{"formula": "CaMg2Au", "sg": "Pnma", "xc": "r2SCAN", "net moment [μB/atom]": 0.00}
{"formula": "Li3Mn2(PO4)3", "sg": "Cc", "xc": "r2SCAN+U", "net moment [μB/atom]": 0.40}
{"formula": "LiAlS2", "sg": "Pna2_1", "xc": "r2SCAN", "net moment [μB/atom]": 0.00}
{"formula": "Re6Co6As", "sg": "R-3m", "xc": "r2SCAN", "net moment [μB/atom]": 0.63}
{"formula": "Ag2HgP2", "sg": "C2/m", "xc": "r2SCAN+rVV10", "net moment [μB/atom]": 0.00}
{"formula": "CaPtO3", "sg": "R-3", "xc": "r2SCAN+U", "net moment [μB/atom]": 0.00}
{"formula": "ZnNi4O5", "sg": "I4/m", "xc": "r2SCAN", "net moment [μB/atom]": 0.00}
{"formula": "O'3-NaNiO2", "xc": "r2SCAN+U", "net moment [μB/atom]": 0.00}